Compound, Symmetry, System, Method, Remark, Result
B3As2Sb, I-4m2, -2% biaxial strain in the (001) plane, PBEsol+D3(BJ), -, calculated Eg 0.6 eV
a-NiB (atomic ratio Ni:B = 70:30), -, -, r²SCAN, a learned potential made the glass; this method failed its lab check, total thermal conductivity at 100 K 2.80 W/m-K; total thermal conductivity at 150 K 4.09 W/m-K; total thermal conductivity at 200 K 5.29 W/m-K; total thermal conductivity at 250 K 6.46 W/m-K; total thermal conductivity at 400 K 9.86 W/m-K; total thermal conductivity at 500 K 12.1 W/m-K
LuPd(110)/KPrTe2(10-14), -, -, r2SCAN+rVV10, this method failed a lab check: work of separation, work of separation 1.22 J m⁻²
TaFeRh2, P4/mmm, on the lattice of TaRuRh2, HISS, doubtful, lowest zone-center optical phonon frequency (negative if imaginary) 92.86 1/cm
K2Rb2P3, Cmcm, -, r2SCAN+rVV10, -, valence-band separation Ev1 − Ev2 within the VBM spin channel 0.09 eV
Ga2InMg, P4/mmm, (221) surface plane, r²SCAN, -, γ_surf 0.5 J m⁻²
Pt2TlS3, P-3m1, at 300 K, r²SCAN, -, median velocity of phonons carrying heat along the worst-conducting direction 0.73 km/s; median heat-carrier lifetime in the least thermally conductive direction 22 ps
Nb2Ba4O9, P63/m, -, r²SCAN, -, centroid of the Ba-projected phonon DOS 98 1/cm; centroid of the Nb-projected phonon DOS 253 1/cm; centroid of the O-projected phonon DOS 371 1/cm
ordered Mg0.5Cd0.5Te0.5Se0.5, Cc, -, r2SCAN+rVV10, -, first-neighbor distance r(Mg–Se) 2.57 Å; first-neighbor distance r(Cd–Se) 2.66 Å; first-neighbor distance r(Mg–Te) 2.78 Å
AlGd2Ge6, C2/m, -, r²SCAN, -, density of states at the Fermi level 0.25 per eV per atom
ZrTiSi2, Amm2, -, MS-PBEl, -, electronic DOS in a window of about ±0.4 eV centered on the Fermi energy 0.398 states/eV per atom; energy relative to the composition-weighted average of ZrSi and TiSi in their Cmcm forms 36.27 meV/atom
ordered SrRu2GeAs0.5P0.5, Amm2, +1% biaxial strain in the (100) plane, r²SCAN, -, cell volume per atom 19 Å³/atom